Simulation summary

K₃TeF (R-3m) was studied in PET-MAD-S 1.6 (machine-learned potential), where its unit cell volume (hexagonal axes, 15 atoms) equals 429.4 Å³. CuIn₂BiSe₂ (I-4m2) was studied in HISS, where its unit cell volume equals 342.1 Å³ and its number of formula units Z equals 2. La6PAs5 (C2/m) was studied in BEEF-vdW, where its unit cell volume equals 712.5 Å³, its number of formula units Z equals 2 and its volume per atom equals 29.69 Å³. Within r2SCAN+SOC, Pt2Si (P4/nmm) is found to have a unit cell volume (6 atoms) of 90.03 Å³. scheelite-type lithium samarium double molybdate (I-4) was studied in DFT-r2SCAN, where its unit cell volume equals 302.9 Å³, its number of formula units Z equals 2 and its volume per atom equals 12.62 Å³. Within HSEsol, manganese diantimonide (MnSb₂) (I4/mcm) is found to have a unit cell volume (Z = 4) of 264.9 Å³. Y6ScTe8 (Fm-3m) was studied in r2SCAN+rVV10, where its unit cell volume equals 1816 Å³ and its number of formula units Z equals 4. Within SOGGA11, Pd3Au2Sn3 (R-3m) is found to have a unit cell volume (hexagonal axes) of 464.2 Å³, a number of atoms in the cell of 24 and a volume per atom of 19.34 Å³. SnPtS2Te2 (Cm) was studied in DFT-PBEsol, where its unit cell volume (Z = 4) equals 621.9 Å³. Na₅LiSe₆ (P-62m) was studied in DFT-PBEsol, where its unit cell volume equals 291.7 Å³ and its number of formula units Z equals 1. Ag₃BCl₆ (C2/m) was studied in DFT-r2SCAN, where its unit cell volume (40 atoms) equals 984.4 Å³. Within PET-OMat-S (machine-learned potential), V₄Rh₅ (I4/mmm) is found to have a unit cell volume (Z = 2) of 249.3 Å³.